formula	space group	theory	distance to the valence top of the other spin [eV]
trigonal NaGd(SO₄)₂·H₂O	P3₂21	DFT (r2SCAN)	0.02